1. Ca2MgAs2 (Cmc21), O on As's site, site 4a at 0 0.18 0.75: r2SCAN+rVV10 with HSE06 band edges zero-phonon energy for hole capture at a centre of charge 0 1.45 eV, relaxation energy for hole capture in charge state 0 0.48 eV, mean phonon energy ħω for hole capture at q = 0 31 meV, classical activation barrier to radiationless hole capture at a centre of charge 0 0.48 eV, PL peak position for radiative hole capture by the 0 charge state 0.97 eV, 300 K emission peak width (FWHM) for capture of a VBM hole by the 0 charge state 0.39 eV
2. Cs2O9P2U (Pmmn, #59), Cs interstitial: r2SCAN with HSE06 band edges (remark: further charges may be stable) zero-phonon energy for hole capture at a centre of charge 0 3.01 eV, relaxation energy for hole capture in charge state 0 0.87 eV, mean phonon energy ħω for hole capture at q = 0 86 meV, classical activation barrier to radiationless hole capture at a centre of charge 0 1.32 eV, PL peak position for radiative hole capture by the 0 charge state 2.15 eV, 300 K emission peak width (FWHM) for capture of a VBM hole by the 0 charge state 0.67 eV
3. tetragonal BaTiO3 (P4mm), interstitial Ti: r2SCAN with HSE06 band edges (remark: further charges may be stable; By its imaginary polar vibration the perfect crystal would distort at 0 K, and these numbers are for the undistorted form) zero-phonon energy for hole capture at a centre of charge +3 2.33 eV, relaxation energy for hole capture in charge state +3 0.87 eV, mean phonon energy ħω for hole capture at q = +3 57 meV, PL peak position for radiative hole capture by the +3 charge state 1.47 eV, 300 K emission peak width (FWHM) for capture of a VBM hole by the +3 charge state 0.59 eV
4. CdMg2S4Zn (I-42m, #121), N-on-S substitution: r2SCAN with HSE06 band edges 0–0 transition energy for electron capture starting from charge state 0 2.35 eV, Franck-Condon shift d_FC for capture of an electron by a center of charge 0 0.54 eV, avg. phonon energy (e⁻ capture at q = 0) 40 meV, S (Huang–Rhys, lower bound) for e⁻ capture at q = 0 13.5, classical nonradiative multiphonon (NMP) barrier for electron capture in charge state 0 1.53 eV, E_em (radiative e⁻ capture, initial charge 0) 1.81 eV
5. Al3GaO6 (P-1, #2), N-on-O substitution, crystallographic site 2i, (x, y, z) = (0.26, 0.51, 0.0): HSE zero-phonon energy for hole capture at a centre of charge -1 3.19 eV, relaxation energy for hole capture in charge state -1 1.22 eV, mean phonon energy ħω for hole capture at q = -1 79 meV, lower limit on the Huang–Rhys factor for hole capture by a center of charge -1 15.5, classical activation barrier to radiationless hole capture at a centre of charge -1 0.79 eV, PL peak position for radiative hole capture by the -1 charge state 1.96 eV
6. Ga4O8Ti (C2/m, #12), Nb-on-Ti substitution: r2SCAN with HSE06 band edges (remark: further charges may be stable) zero-phonon energy for hole capture at a centre of charge 0 3.39 eV, relaxation energy for hole capture in charge state 0 0.89 eV, mean phonon energy ħω for hole capture at q = 0 72 meV, lower limit on the Huang–Rhys factor for hole capture by a center of charge 0 12.4, classical activation barrier to radiationless hole capture at a centre of charge 0 1.75 eV, PL peak position for radiative hole capture by the 0 charge state 2.50 eV
7. Ra2B5O9I (Pnn2), K on Ra's site, site 4c at 0.22 0.55 0.15: r2SCAN with HSE06 band edges (remark: further charges may be stable) 0–0 transition energy for electron capture starting from charge state 0 3.95 eV, Franck-Condon shift d_FC for capture of an electron by a center of charge 0 1.43 eV, avg. phonon energy (e⁻ capture at q = 0) 107 meV, classical nonradiative multiphonon (NMP) barrier for electron capture in charge state 0 1.11 eV, E_em (radiative e⁻ capture, initial charge 0) 2.52 eV, FWHM at 300 K of the luminescence from electron capture by a centre of charge 0 0.94 eV
8. Bi4SeS5 (C2/m), Se vacancy: r2SCAN+rVV10 with HSE06 band edges (remark: further charges may be stable) zero-phonon energy for hole capture at a centre of charge +1 0.72 eV, relaxation energy for hole capture in charge state +1 0.30 eV, mean phonon energy ħω for hole capture at q = +1 16 meV, classical activation barrier to radiationless hole capture at a centre of charge +1 0.15 eV, PL peak position for radiative hole capture by the +1 charge state 0.42 eV, 300 K emission peak width (FWHM) for capture of a VBM hole by the +1 charge state 0.30 eV
9. B5O12Tm3 (Pmna, #53), N-on-O substitution, 4g site at (0.25, 0.34, 0.25): r2SCAN with HSE06 band edges (remark: further charges may be stable) 0–0 transition energy for electron capture starting from charge state 0 5.13 eV, Franck-Condon shift d_FC for capture of an electron by a center of charge 0 1.13 eV, avg. phonon energy (e⁻ capture at q = 0) 103 meV, S (Huang–Rhys, lower bound) for e⁻ capture at q = 0 10.9, classical nonradiative multiphonon (NMP) barrier for electron capture in charge state 0 3.53 eV, E_em (radiative e⁻ capture, initial charge 0) 4.00 eV
10. monoclinic double perovskite InNbO6Sr2, Cr-on-Nb substitution: r2SCAN with HSE06 band edges (remark: further charges may be stable) zero-phonon energy for hole capture at a centre of charge -2 2.97 eV, relaxation energy for hole capture in charge state -2 0.91 eV, mean phonon energy ħω for hole capture at q = -2 73 meV, lower limit on the Huang–Rhys factor for hole capture by a center of charge -2 12.6, classical activation barrier to radiationless hole capture at a centre of charge -2 1.15 eV, PL peak position for radiative hole capture by the -2 charge state 2.05 eV
11. MgP2Sn (I-42d, #122), Sn-on-P antisite: r2SCAN with HSE06 band edges zero-phonon energy for hole capture at a centre of charge -1 1.28 eV, relaxation energy for hole capture in charge state -1 0.20 eV, mean phonon energy ħω for hole capture at q = -1 29 meV, lower limit on the Huang–Rhys factor for hole capture by a center of charge -1 6.9, classical activation barrier to radiationless hole capture at a centre of charge -1 1.42 eV, PL peak position for radiative hole capture by the -1 charge state 1.08 eV
12. Al7InN8 (Cm, #8), Ni-on-In substitution: HSE 0–0 transition energy for electron capture starting from charge state 0 2.28 eV, Franck-Condon shift d_FC for capture of an electron by a center of charge 0 0.63 eV, avg. phonon energy (e⁻ capture at q = 0) 88 meV, S (Huang–Rhys, lower bound) for e⁻ capture at q = 0 7.2, classical nonradiative multiphonon (NMP) barrier for electron capture in charge state 0 1.08 eV, E_em (radiative e⁻ capture, initial charge 0) 1.65 eV
13. arsenic pentoxide (As2O5) (P2_12_12_1, #19), Mo-on-As substitution, 4a position with (x, y, z) = (0.12, 0.65, 0.9): r2SCAN with HSE06 band edges zero-phonon energy for hole capture at a centre of charge 0 2.70 eV, relaxation energy for hole capture in charge state 0 0.91 eV, mean phonon energy ħω for hole capture at q = 0 91 meV, PL peak position for radiative hole capture by the 0 charge state 1.79 eV, 300 K emission peak width (FWHM) for capture of a VBM hole by the 0 charge state 0.70 eV
14. AlGaP2 (R3m, #160), Al interstitial: r2SCAN with HSE06 band edges (remark: further charges may be stable) 0–0 transition energy for electron capture starting from charge state +3 1.26 eV, Franck-Condon shift d_FC for capture of an electron by a center of charge +3 0.08 eV, E_em (radiative e⁻ capture, initial charge +3) 1.19 eV, FWHM at 300 K of the luminescence from electron capture by a centre of charge +3 0.15 eV
15. Ba3Hf2O7 (I4/mmm, #139), Ba vacancy, on the 4e position, fractional coordinates 0, 0, 0.19: r2SCAN with HSE06 band edges 0–0 transition energy for electron capture starting from charge state -1 4.14 eV, Franck-Condon shift d_FC for capture of an electron by a center of charge -1 1.25 eV, avg. phonon energy (e⁻ capture at q = -1) 46 meV, S (Huang–Rhys, lower bound) for e⁻ capture at q = -1 27.5, classical nonradiative multiphonon (NMP) barrier for electron capture in charge state -1 1.66 eV, E_em (radiative e⁻ capture, initial charge -1) 2.89 eV
16. lanthanum zirconate (La2Zr2O7) (C2/m, #12), O vacancy, multiplicity 2, Wyckoff letter c, fractional position 0, 0, 0.5: r2SCAN with HSE06 band edges zero-phonon energy for hole capture at a centre of charge +1 3.28 eV, relaxation energy for hole capture in charge state +1 1.16 eV, mean phonon energy ħω for hole capture at q = +1 44 meV, lower limit on the Huang–Rhys factor for hole capture by a center of charge +1 26.6, classical activation barrier to radiationless hole capture at a centre of charge +1 0.96 eV, PL peak position for radiative hole capture by the +1 charge state 2.11 eV
17. CsTmS2 (R-3m), Tm vacancy: r2SCAN+rVV10 with HSE06 band edges (remark: further charges may be stable) 0–0 transition energy for electron capture starting from charge state -2 1.45 eV, Franck-Condon shift d_FC for capture of an electron by a center of charge -2 0.50 eV, avg. phonon energy (e⁻ capture at q = -2) 21 meV, S (Huang–Rhys, lower bound) for e⁻ capture at q = -2 24.3, classical nonradiative multiphonon (NMP) barrier for electron capture in charge state -2 0.44 eV, E_em (radiative e⁻ capture, initial charge -2) 0.94 eV
18. AlCu2InTe4 (I-4, #82), Fe-on-Cu substitution, multiplicity 2, Wyckoff letter c, fractional position 0, 0.5, 0.25: r2SCAN+rVV10 with HSE06 band edges 0–0 transition energy for electron capture starting from charge state +1 0.93 eV, Franck-Condon shift d_FC for capture of an electron by a center of charge +1 0.10 eV, E_em (radiative e⁻ capture, initial charge +1) 0.84 eV, FWHM at 300 K of the luminescence from electron capture by a centre of charge +1 0.17 eV
19. BiO8P2Y (I-4m2, #119), Bi interstitial: r2SCAN with HSE06 band edges (remark: further charges may be stable) zero-phonon energy for hole capture at a centre of charge +1 3.19 eV, relaxation energy for hole capture in charge state +1 1.01 eV, mean phonon energy ħω for hole capture at q = +1 55 meV, lower limit on the Huang–Rhys factor for hole capture by a center of charge +1 18.1, PL peak position for radiative hole capture by the +1 charge state 2.18 eV
20. AsCuGa2Te2 (I-4m2, #119), Nd-on-Cu substitution: r2SCAN+rVV10 with HSE06 band edges (remark: further charges may be stable) zero-phonon energy for hole capture at a centre of charge +1 0.60 eV, relaxation energy for hole capture in charge state +1 0.43 eV, mean phonon energy ħω for hole capture at q = +1 13 meV, lower limit on the Huang–Rhys factor for hole capture by a center of charge +1 32.2, classical activation barrier to radiationless hole capture at a centre of charge +1 0.02 eV
21. O3SrZn2 (Immm, #71), N-on-O substitution, Wyckoff position 4j (0.5, 0, 0.2): r2SCAN with HSE06 band edges 0–0 transition energy for electron capture starting from charge state 0 1.72 eV, Franck-Condon shift d_FC for capture of an electron by a center of charge 0 0.81 eV, avg. phonon energy (e⁻ capture at q = 0) 51 meV, S (Huang–Rhys, lower bound) for e⁻ capture at q = 0 16.0, classical nonradiative multiphonon (NMP) barrier for electron capture in charge state 0 0.25 eV, E_em (radiative e⁻ capture, initial charge 0) 0.91 eV
22. forsterite (Mg2SiO4) (Pnma), Al on Si's site: r2SCAN with HSE06 band edges (remark: further charges may be stable) 0–0 transition energy for electron capture starting from charge state 0 4.61 eV, Franck-Condon shift d_FC for capture of an electron by a center of charge 0 1.40 eV, avg. phonon energy (e⁻ capture at q = 0) 69 meV, S (Huang–Rhys, lower bound) for e⁻ capture at q = 0 20.2, classical nonradiative multiphonon (NMP) barrier for electron capture in charge state 0 1.84 eV, E_em (radiative e⁻ capture, initial charge 0) 3.21 eV
23. Cd2SSe2Zn (Cmc2_1, #36), F-on-S substitution: r2SCAN+rVV10 with HSE06 band edges zero-phonon energy for hole capture at a centre of charge -1 1.59 eV, relaxation energy for hole capture in charge state -1 0.49 eV, mean phonon energy ħω for hole capture at q = -1 19 meV, lower limit on the Huang–Rhys factor for hole capture by a center of charge -1 26.3, classical activation barrier to radiationless hole capture at a centre of charge -1 0.62 eV, PL peak position for radiative hole capture by the -1 charge state 1.10 eV
24. scandium molybdate (Sc2Mo3O12) (Pbcn, #60), Zr-on-Sc substitution: r2SCAN with HSE06 band edges (remark: further charges may be stable) zero-phonon energy for hole capture at a centre of charge 0 3.95 eV, relaxation energy for hole capture in charge state 0 1.07 eV, mean phonon energy ħω for hole capture at q = 0 96 meV, lower limit on the Huang–Rhys factor for hole capture by a center of charge 0 11.1, classical activation barrier to radiationless hole capture at a centre of charge 0 1.94 eV, PL peak position for radiative hole capture by the 0 charge state 2.88 eV
25. cubic antiperovskite Ca3GeO, N-on-Ge substitution: r2SCAN with HSE06 band edges zero-phonon energy for hole capture at a centre of charge 0 0.30 eV, relaxation energy for hole capture in charge state 0 0.33 eV
26. InS3Sb (Pnma, #62), vanadium-on-In substitution: HSE zero-phonon energy for hole capture at a centre of charge -1 1.53 eV, relaxation energy for hole capture in charge state -1 0.33 eV, mean phonon energy ħω for hole capture at q = -1 30 meV, lower limit on the Huang–Rhys factor for hole capture by a center of charge -1 10.9, classical activation barrier to radiationless hole capture at a centre of charge -1 1.09 eV, PL peak position for radiative hole capture by the -1 charge state 1.20 eV
27. Ca2O3Sr (P-3m1, #164), O interstitial: r2SCAN with HSE06 band edges zero-phonon energy for hole capture at a centre of charge -2 2.83 eV, relaxation energy for hole capture in charge state -2 1.23 eV, mean phonon energy ħω for hole capture at q = -2 36 meV, lower limit on the Huang–Rhys factor for hole capture by a center of charge -2 34.1, classical activation barrier to radiationless hole capture at a centre of charge -2 0.53 eV, PL peak position for radiative hole capture by the -2 charge state 1.61 eV
28. lutetium niobate (LuNbO4) (P2/c, #13), Co-on-Nb substitution: r2SCAN with HSE06 band edges (remark: further charges may be stable) 0–0 transition energy for electron capture starting from charge state -1 2.56 eV, Franck-Condon shift d_FC for capture of an electron by a center of charge -1 0.72 eV, avg. phonon energy (e⁻ capture at q = -1) 69 meV, S (Huang–Rhys, lower bound) for e⁻ capture at q = -1 10.5, classical nonradiative multiphonon (NMP) barrier for electron capture in charge state -1 1.16 eV, E_em (radiative e⁻ capture, initial charge -1) 1.83 eV
29. orthorhombic silver gallium sulfide, S interstitial: r2SCAN with HSE06 band edges 0–0 transition energy for electron capture starting from charge state +1 1.71 eV, Franck-Condon shift d_FC for capture of an electron by a center of charge +1 0.43 eV, E_em (radiative e⁻ capture, initial charge +1) 1.28 eV, FWHM at 300 K of the luminescence from electron capture by a centre of charge +1 0.36 eV
30. F5LiTi (C2/c, #15), F interstitial: r2SCAN with HSE06 band edges 0–0 transition energy for electron capture starting from charge state 0 4.34 eV
31. orthorhombic lanthanum tantalate, Ta-on-La antisite: r2SCAN with HSE06 band edges (remark: The perfect crystal gains by a distortion that a defect or a carrier set off in another calculation, so it is probably unstable at 0 K, and these numbers are for the undistorted form) zero-phonon energy for hole capture at a centre of charge +1 4.34 eV, relaxation energy for hole capture in charge state +1 0.87 eV, mean phonon energy ħω for hole capture at q = +1 74 meV, lower limit on the Huang–Rhys factor for hole capture by a center of charge +1 11.7, classical activation barrier to radiationless hole capture at a centre of charge +1 3.46 eV, PL peak position for radiative hole capture by the +1 charge state 3.47 eV
32. h-yttrium indium oxide, Mn-on-In substitution: r2SCAN with HSE06 band edges (remark: further charges may be stable) 0–0 transition energy for electron capture starting from charge state +1 2.19 eV